Computed values

Crystal & Space group & Case & Method & Remark & Result \\
\hline
monoclinic InSe & - & N atom occupying a Se lattice site & r2SCAN+rVV10 with HSE06 band edges & - & unpaired electrons (charge 0) 1; unpaired electrons (charge -1) 0.00 \\
rutile SnO2 & P42/mnm & Se on O's site & r2SCAN with HSE06 band edges & - & unpaired electrons (charge +4) 0.00; unpaired electrons (charge +2) 0.00; unpaired electrons (charge +1) 1; unpaired electrons (charge 0) 0.00 \\
anorpiment (As$_{2}$S$_{3}$) & - & P atom occupying a S lattice site, Wyckoff 2i, at 0.31 0.78 0.62 in direct coordinates & r2SCAN+rVV10 with HSE06 band edges & - & unpaired electrons (charge +1) 0.00; unpaired electrons (charge 0) 1; unpaired electrons (charge -1) 0.00 \\
Li4P2S6 & P-3m1 & Br on S's site, site 6i at 0.23 0.77 0.24 & r2SCAN with HSE06 band edges & - & unpaired electrons (charge +1) 0.00; unpaired electrons (charge 0) 1; unpaired electrons (charge -1) 0.00 \\
hexagonal RbMgF$_{3}$ & No. 194 & S atom occupying a F lattice site, 12k site at (0.17, 0.33, 0.58) & r2SCAN with HSE06 band edges & further charges may be stable & unpaired electrons (charge +3) 0.00; unpaired electrons (charge +2) 1; unpaired electrons (charge 0) 1; unpaired electrons (charge -1) 0.00 \\
Rb2Sb2Se3S & P1 & Sn on Sb's site, site 1a at 0.73 0.26 0.47 & r2SCAN+rVV10 with HSE06 band edges & - & unpaired electrons (charge +1) 0.00; unpaired electrons (charge 0) 1; unpaired electrons (charge -1) 0.00 \\
Ba$_{2}$WO$_{3}$F$_{4}$ & No. 9 & native F interstitial & r2SCAN with HSE06 band edges & - & unpaired electrons (charge +1) 0.00; unpaired electrons (charge 0) 1; unpaired electrons (charge -1) 0.00 \\
Au3ScO6 & P-1 & N on O's site, site 2i at 0.32 0.65 0.67 & r2SCAN with HSE06 band edges & - & unpaired electrons (charge +1) 0.00; unpaired electrons (charge 0) 1; unpaired electrons (charge -1) 0.00 \\
Sr$_{4}$Bi$_{2}$O$_{9}$ & No. 14 & Sr antisite on the Bi site, at (0.5, 0, 0) on the 2b Wyckoff position & r2SCAN with HSE06 band edges & further charges may be stable & unpaired electrons (charge 0) 1; unpaired electrons (charge -1) 0.00; unpaired electrons (charge -3) 0.00 \\
Ba$_{2}$Mg$_{3}$F$_{10}$ & No. 12 & Li atom occupying a Mg lattice site, Wyckoff 4i, at 0.32 0 0.98 in direct coordinates & r2SCAN with HSE06 band edges & further charges may be stable & unpaired electrons (charge 0) 1; unpaired electrons (charge -1) 0.00 \\
Cu$_{2}$HfTe$_{2}$S & No. 12 & H interstitial defect & r2SCAN with HSE06 band edges & - & unpaired electrons (charge +1) 0.00; unpaired electrons (charge 0) 1 \\
AgScP$_{2}$S$_{6}$ & No. 163 & Ag vacancy defect & r2SCAN+rVV10 with HSE06 band edges & further charges may be stable & unpaired electrons (charge 0) 1; unpaired electrons (charge -1) 0.00 \\
LuY$_{3}$O$_{6}$ & No. 5 & N atom occupying an O lattice site, crystallographic site 4c, frac. coords. [0.14, 0.38, 0.26] & r2SCAN with HSE06 band edges & further charges may be stable & unpaired electrons (charge +3) 2; unpaired electrons (charge +2) 1; unpaired electrons (charge 0) 1; unpaired electrons (charge -1) 0.00 \\
P$_{2}$Te$_{2}$O$_{9}$ & No. 9 & N atom occupying an O lattice site, site 4a: 0.48 0.11 0.39 & r2SCAN with HSE06 band edges & - & unpaired electrons (charge +3) 0.00; unpaired electrons (charge +1) 0.00; unpaired electrons (charge 0) 1; unpaired electrons (charge -1) 0.00 \\
Ca2SiS4 & Pnma & Si vacancy & r2SCAN with HSE06 band edges & further charges may be stable & unpaired electrons (charge +2) 0.00; unpaired electrons (charge 0) 0.00; unpaired electrons (charge -2) 0.00; unpaired electrons (charge -3) 1; unpaired electrons (charge -4) 0.00 \\
Li3Zn2SbO6 & C2/m & N on O's site, site 8j at 0.23 0.34 0.74 & r2SCAN with HSE06 band edges & - & unpaired electrons (charge +1) 2; unpaired electrons (charge 0) 1; unpaired electrons (charge -1) 0.00 \\